Calculations on Fe1 K3 Np2 O9 [P-3m1] with DFT-r2SCAN yield a V/N of 13.9 Å³ per atom. With DFT-r2SCAN, we obtain for Mg1 Se3 Te2 Zn4 [P1] a V/N of 25.8 Å³ per atom. Calculations on Co1 Rh1 Ta1 Zn1 [I-4m2] with optB86b-vdW yield a V/N of 13.7 Å³ per atom. With DFT-r2SCAN, we obtain for Bi1 Co2 Mn4 [Cmcm] a V/N of 16.6 Å³ per atom.